DFT results

1. In2BAl5N8 in Cm, monoclinic: GW (G₀W₀@r²SCAN) calculated band-gap energy 3.25 eV
2. YAgSn3 in Pbcm, orthorhombic: r2SCAN meta-GGA zz component of the Y electric-field-gradient tensor in its principal axis system -0.76 ×10²¹ V/m², EFG asymmetry parameter η at the Y site 0.49, zz component of the Ag electric-field-gradient tensor in its principal axis system -2.57 ×10²¹ V/m², EFG asymmetry parameter η at the Ag site 0.52
3. Ba3Sc4O9 in R-3m, rhombohedral, N_{O}, lattice site 18h, frac. coords 0.16 0.84 0.78, in the growth limit where the defect forms most readily: r²SCAN with HSE06 band edges formation energy in the 0 charge state with the Fermi level at the valence band maximum 2.13 eV, formation energy in the -1 charge state with the Fermi level at the valence band maximum 4.05 eV
4. Dy2O2Te (103) grown on GaAs (110): r²SCAN+rVV10 with HSE06 band edges (remark: 4f levels left out) VBM of Dy2O2Te relative to GaAs -0.122 eV, CBM of Dy2O2Te relative to GaAs 0.240 eV
5. HfGe4SiN8 in R3m, rhombohedral: PET-OMat-S (machine-learned potential) Voigt–Reuss–Hill shear modulus 139.6 GPa, Young's modulus (Voigt–Reuss–Hill average) 340.6 GPa, C11 431.7 GPa, C12 104.5 GPa, C13 93.79 GPa, C33 380.8 GPa
6. TlI in Fm-3m, cubic: r²SCAN+rVV10 shifted to the HSE06 gap direct absorption coefficient at 589 nm 0.00 per μm, ideal solar cell efficiency for a 0.5 μm thick absorber with direct absorption only 8.6 %
7. ZrRhIrAl in F-43m, cubic: r2SCAN meta-GGA Zr 4d projected DOS at the Fermi level (states/eV per Zr atom) 0.41, Rh 4d projected DOS at the Fermi level (states/eV per Rh atom) 1.07, Ir 5d projected DOS at the Fermi level (states/eV per Ir atom) 0.60, Al 3p projected DOS at the Fermi level (states/eV per Al atom) 0.27
8. NbPd2Pt in I4/mmm, tetragonal: r2SCAN meta-GGA density of states at the Fermi level 0.49 per eV per atom
9. ordered AlP0.75As0.25 in R3m, rhombohedral: PET-OMAD-S+D3(BJ) (machine-learned potential) volume per atom 20.5 Å³ per atom
10. TiMo in Pmmn, orthorhombic: r2SCAN meta-GGA calculated band-gap energy 0.00 eV
11. Fe2V(PO4)3 in C2/c: r²SCAN+U energy separation to the next valence band of the same spin 0.16 eV
12. Bi3CrO7 in C2221, orthorhombic: r²SCAN+U stiffness coefficient c11 208 GPa, stiffness coefficient c12 83.6 GPa, stiffness coefficient c13 93.3 GPa, stiffness coefficient c22 215 GPa, stiffness coefficient c23 101 GPa, stiffness coefficient c33 268 GPa